At the DFT-r2SCAN level, Al8Fe5 [I-43m] shows a ΔE_hull of 43 meV per atom, a cohesion energy of 4.21 eV/atom, a DOS at E_F of 0.39 per eV per atom, a Sommerfeld parameter γ from the bare DOS at E_F of 12.0 mJ/(mol K²) and a theoretical density of 4.81 g cm⁻³.
At the r²SCAN, quasi-harmonic to first order, at constant pressure, with the electrons' part, if any level, ordered Mg0.5Zn0.5O [Pmc21] shows a C_p(300 K) from r2SCAN of 38.4 J/(mol K).
At the DFT-r2SCAN level, CoTiLa [P4/nmm] shows a ΔE_hull of 172 meV per atom, a cohesion energy of 4.55 eV/atom, a DOS at E_F of 1.00 per eV per atom, a Sommerfeld parameter γ from the bare DOS at E_F of 7.05 mJ/(mol K²) and a theoretical density of 6.89 g cm⁻³.
According to DFT-r2SCAN, Pd2CoSc3 [P4/mmm] has a ΔE_hull of 6 meV per atom, a cohesion energy of 4.89 eV/atom, a DOS at E_F of 0.43 per eV per atom, a Sommerfeld parameter γ from the bare DOS at E_F of 6.12 mJ/(mol K²) and a theoretical density of 6.57 g cm⁻³.
According to r²SCAN+rVV10, amorphous Si78La16B6 oxynitride with 44% N (remark: a learned potential made the glass) has a vibrational entropy at 300 K of 1.67 k_B per atom and a zero-point energy per atom of 101 meV per atom.
At the DFT-r2SCAN level, RhCa4Sr [Immm] shows a ΔE_hull of 39 meV per atom, a cohesion energy of 2.77 eV/atom, a DOS at E_F of 0.77 per eV per atom, a Sommerfeld parameter γ from the bare DOS at E_F of 10.86 mJ/(mol K²) and a theoretical density of 2.55 g cm⁻³.
At the DFT-r2SCAN level, Mn12La2P7 [P-6] shows a ΔE_hull of 24 meV per atom, a cohesion energy of 4.07 eV/atom, a DOS at E_F of 0.55 per eV per atom, a Sommerfeld parameter γ from the bare DOS at E_F of 27.1 mJ/(mol K²) and a theoretical density of 6.06 g cm⁻³.
At the PBEsol+DMFT level, Ni3In2Sn [P6/mmm] shows an electronic specific heat coefficient of 11.334 mJ/(mol K²).
At the DFT-r2SCAN level, AlGaO3 [R32] shows a volume V at T = 300 K of 9.17 A^3/atom, a crystal density (300 K) of 5.24 g cm⁻³, a bulk modulus without zero-point or thermal effects of 246 GPa, a bulk modulus at 0 K of 238 GPa, a bulk modulus at 300 K of 236 GPa and an isobaric heat capacity at 300 K of 87.5 J/(mol K).
At the r²SCAN, harmonic, at constant volume level, V2GaN [P63/mmc] shows a harmonic phonon specific heat C_ph at 298 K using the r2SCAN functional of 82.0 J/(mol K).
At the DFT-r2SCAN level, YNi3AuB [P6/mmm] shows a ΔE_hull of 0.0 meV per atom, a cohesion energy of 5.16 eV/atom, a DOS at E_F of 0.45 per eV per atom, a Sommerfeld parameter γ from the bare DOS at E_F of 6.42 mJ/(mol K²), a theoretical density of 9.71 g cm⁻³ and a formation energy per atom including spin-orbit coupling of -0.554 eV/atom.
According to PBEsol+DMFT, Mn2LuB6 [Immm] has an electronic specific heat coefficient of 23.211 mJ/(mol K²).